BaCuSi (P-6m2), (11-20) surface, 10.3 Å film / r²SCAN / surface energy 0.78 J/m²
NbVP (Pnma), (100) surface, ending in P over V / r²SCAN / surface energy 2.39 J/m²